MgMnO₃ [#62] | r2SCAN+U | vibrational entropy (50 K): 1.5 J/(mol K) | vibrational entropy (100 K): 11.0 J/(mol K) | vibrational entropy (200 K): 42.5 J/(mol K) | vibrational entropy (298 K): 73.5 J/(mol K) | vibrational entropy (600 K): 146.5 J/(mol K) | vibrational entropy (1000 K): 206.5 J/(mol K)
half-Heusler BiLaPd | r2SCAN+rVV10 | vibrational entropy (50 K): 23.1 J/(mol K) | vibrational entropy (100 K): 60.3 J/(mol K) | vibrational entropy (200 K): 107.7 J/(mol K) | vibrational entropy (298 K): 136.5 J/(mol K) | vibrational entropy (600 K): 188.4 J/(mol K) | vibrational entropy (1000 K): 226.5 J/(mol K)